First-principles data

With r2SCAN, we obtain for ScAgSn (P63mc, hexagonal) a shear modulus of 42.2 GPa, a Young's modulus of 108 GPa, a Poisson ratio of 0.28, a density of 6.99 g/cm³, a hydrostatic bulk modulus of 82.0 GPa and a universal anisotropy index of 0.18. Calculations on Mn2RhSi (F-43m) with r2SCAN yield an interband ε2 (3 eV) of 14 and an interband ε2 (5 eV) of 9.6. Calculations on InRu2O6 (P42/mnm, tetragonal) (j: 1.0, double counting: following, bands: r2scan, kelvin: 600) with r2SCAN+DMFT at 600 K with J = 1 eV yield a magnetic ions' share of the states at the poorer edge of the gap by DMFT, taken as 0 if there is no gap or a wide band sets it of 0.00 %. With r2SCAN+rVV10 shifted to the HSE06 gap, we obtain for Cs2LiAsS4 (Fddd) a refractive index at 589 nm (along a) of 2.03, a refractive index at 589 nm (along b) of 2.01 and a refractive index at 589 nm (along c) of 2.00. Calculations on Hf2ZrS4Se2 (Cm, monoclinic) with HSE06+D3(BJ) yield a lowest optical phonon at the zone centre (negative if imaginary) of 60.28 cm⁻¹. With r2SCAN, we obtain for Tl2PbPu3O12 (C2, monoclinic) a theoretical band gap of 1.08 eV. With r2SCAN, we obtain for Zr6Ir2N (P21/c, monoclinic) a states at the Fermi level per eV per atom of its element (Zr 4d) of 0.77, a states at the Fermi level per eV per atom of its element (Ir 5d) of 0.33 and a states at the Fermi level per eV per atom of its element (N 2p) of 0.056. Calculations on RaSi2O5 (C2/c, monoclinic) with r2SCAN yield an electrons' distance to the next band at their edge of 1.35 eV, a holes' least distance to the next band, among the states near their edge of 0.00 eV, a hole mass in the lightest direction of 4.93 mₑ, a distance from the holes' edge to the other spin's of 0.00 eV and a holes' distance to the next band at their edge of 0.17 eV. Calculations on Bi3B7O12 (P-1, triclinic) with r2SCAN yield a mean Bader charge (Bi) of 0.77 e, a mean Bader charge (B) of 2.44 e and a mean Bader charge (O) of -1.61 e. Calculations on CdInSbSe (R3m) with PBEsol yield a volume of 31.6 Å³/atom. Calculations on TiTaIn2 (P4/mmm) with r2SCAN yield a theoretical band gap of 0.00 eV. With r2SCAN, we obtain for a (101)-oriented PbFCl-type NdSF surface (top layer S, then F) a surface energy of 1.00 J/m2. Calculations on mobile holes (h⁺) in tetragonal BaWO4 with r2SCAN + SOC (remark: The holes are so heavy that they may hop rather than move in bands, which the calculation assumes) yield a highest power factor over relaxation time (300 K) of 16 ×10¹⁰ W/(m K² s), a highest power factor over relaxation time (600 K) of 20 ×10¹⁰ W/(m K² s) and a highest power factor over relaxation time (900 K) of 20 ×10¹⁰ W/(m K² s). With r2SCAN, we obtain for ScMnF5 (C2/c, monoclinic) a lowest optical phonon at the zone centre (negative if imaginary) of 11.71 cm⁻¹. Calculations on Fe12O13 (P1, triclinic) with r2SCAN+U yield an elastic constant (C44) of 66.9 GPa, an elastic constant (C55) of 63.0 GPa, an elastic constant (C66) of 66.9 GPa, an elastic constant (C14) of 7.4 GPa, an elastic constant (C15) of 8.2 GPa and an elastic constant (C16) of 10.2 GPa. With r2SCAN+rVV10, we obtain for monolayer WSe2 on TaN(100) a spacing of 2.883 Å, a work function of the contact of 3.120 eV and a change of vacuum level on adding the sheet of 0.814 eV. Calculations on Ag(HF2)F2 (Cmcm, orthorhombic) with r2SCAN+rVV10 yield a distance to the next valence band of 0.00 eV. Calculations on a (041)-oriented TaB surface (Cmcm, orthorhombic) with r2SCAN yield a work function of 4.65 eV. Experimentally, TaB (Cmcm) has a work function of 2.89 eV. Calculations on SrInBi (P3m1, trigonal) with r2SCAN+rVV10 yield a hole mass (in the ab plane) of 0.17 m_e and a hole mass (along c) of 0.36 m_e. With HSE06, we obtain for V 2p3/2 in brannerite-type MgV2O6 a binding energy from the valence band top of 514.17 eV. With r2SCAN, we obtain for In 3d in ZnInGaO4 (Cmcm, orthorhombic) (reference: indium, in space group 139) a binding energy from the valence band top of 442.98 eV, a binding energy shift of -0.92 eV, an initial state part of the shift of -2.69 eV and a screening part of the shift of 1.77 eV. With r2SCAN+U, we obtain for Na6PuO6 (R-3) a magnetic moment of 0.15 μB/atom. Calculations on V2Pt9Al (P4/mmm) with r2SCAN yield a volume of 14.8 Å³/atom. With r2SCAN, we obtain for Ba4Zn3Ge5 (P-6m2) a states at the Fermi level per eV per atom of its element (Ba 5d) of 0.24, a states at the Fermi level per eV per atom of its element (Zn 3d) of 0.007, a states at the Fermi level per eV per atom of its element (Ge 4s) of 0.040 and a states at the Fermi level per eV per atom of its element (Ge 4p) of 0.30. With r2SCAN+rVV10, we obtain for rhombohedral RbLaO2(0001) covered by orthorhombic ScAlN2(110) [wurtzite (10-10)] a work of separation of 0.36 J/m², a shortest distance across of 2.91 Å and an interface dipole of 0.51 eV. With HSE06 + SOC, we obtain for CB electrons in C6H3CsN2O6 (P-1, triclinic) a highest power factor over relaxation time (300 K) of 7.9 ×10¹⁰ W/(m K² s), a highest power factor over relaxation time (600 K) of 8.3 ×10¹⁰ W/(m K² s) and a highest power factor over relaxation time (900 K) of 6.9 ×10¹⁰ W/(m K² s). With HSE06, we obtain for CaB2ZrS3O3 (P1) (remark: doubtful) a hole mass (harmonic mean over directions) of 1.186 m_e. Calculations on CB electrons in InVO2(SeO3)2 (Pm, monoclinic) with r2SCAN + SOC yield a Seebeck coefficient at 600 K (doping 1e+18 per cm³) of -756 μV/K, a Seebeck coefficient at 600 K (doping 1e+19 per cm³) of -558 μV/K, a Seebeck coefficient at 600 K (doping 1e+20 per cm³) of -358 μV/K and a Seebeck coefficient at 600 K (doping 1e+21 per cm³) of -151 μV/K. Calculations on Zr3Al4C6 (R-3m, rhombohedral) with r2SCAN yield a bulk modulus of 199 GPa. Calculations on IrF4 (Fdd2, orthorhombic) with r2SCAN yield a mean phonon frequency (Ir) of 186 cm-1 and a mean phonon frequency (F) of 346 cm-1. Calculations on NaSbO3/BiGa0.25Sc0.75O3 on SrTiO3(001) with a dielectric-dependent hybrid + SOC yield a hole barrier from the first layer into the second of -1.67 eV, a theoretical first layer's gap of 3.31 eV and a theoretical second layer's gap of 3.51 eV. Calculations on Cs2KErF6 (I4/m, tetragonal) with r2SCAN (remark: 4f levels left out) yield an energy above hull of 0.0 meV/atom and a density of 4.71 g/cm³.